With r2SCAN+rVV10, we obtain for Ge substituting for Ga in ZnGaNO (Pca21) (1 in 8) (remark: doubtful) a substitution energy of 1.70 eV.
With PBEsol, we obtain for rhombohedral Ti$_4$Pt$_3$NiGe$_4$ (R3m, no. 160) a formation energy of -0.84 eV/atom.
With r2SCAN, we obtain for Ag2Au5Al2 (C2/m) a states at the Fermi level per eV per atom of its element (Ag 4d) of 0.055, a states at the Fermi level per eV per atom of its element (Au 5d) of 0.083 and a states at the Fermi level per eV per atom of its element (Al 3p) of 0.45.
With r2SCAN+D3(BJ), we obtain for a 2D sheet of rhombohedral ScSbSe$_3$ (R3m, no. 160) (layer number N = 1) a cleavage energy of 0.39 J/m2.